{"formula": "CdVO₃Cl", "sg": "Pnma", "xc": "DFT-r2SCAN", "atomic volume [Å³/atom]": 16}
{"formula": "Ti₄CuAgAl₆", "sg": "C2/m", "xc": "DFT (LDA)", "atomic volume [Å³/atom]": 15}